| compound | symmetry | case | functional | remark | result |
|---|---|---|---|---|---|
| orthorhombic antimony selenide | Pnma, no. 62 | Se_i | HSE06 | - | charge-state transition level (0/2−) referenced to the VBM 0.95 eV; charge-state transition level (0/2−) under the CBM 0.45 eV |
| Ca-Ag-Ga compound CaAgGa | P-6m2, no. 187 | - | r2SCAN | - | V/N 22 Å3/atom |
| LiNbO3-type magnesium titanate | R3c, no. 161 | - | r2SCAN | signs depend on the cell's orientation | linear electrooptic coefficient r33 (ionic term) 15.6 pm/V; linear electrooptic coefficient r51 (ionic term) 7.62 pm/V; linear electrooptic coefficient r13 (ionic term) 4.82 pm/V; linear electrooptic coefficient r22 (ionic term) 0.05 pm/V |
| rubidium lutetium sulfide RbLuS2 | R-3m, no. 166 | (10-11) surface, a half layer of Rb termination above S | r²SCAN+rVV10 | - | surface energy 0.7 J/m^2 |